Simulation summary

Cu6Zn in R-3 by r²SCAN -> cell volume (hexagonal axes) 246.8 Å³, number of formula units Z 3, volume per atom 11.75 Å³